Simulation summary

Calculations on CsF6FeNi [Imma] with r2SCAN+U yield a formation energy per atom of -2.69 eV per atom.

Calculations on Ba4LaO5 [I4] with r2SCAN yield a formation energy per atom of -2.83 eV per atom.

Calculations on F6O11P4Zr2 [P2_1/m] with r2SCAN+rVV10 yield a formation energy per atom of -3.00 eV per atom.

With PBE+D3, we obtain for O18Se5Sr2V3 [Pnma] a formation energy per atom of -1.70 eV per atom.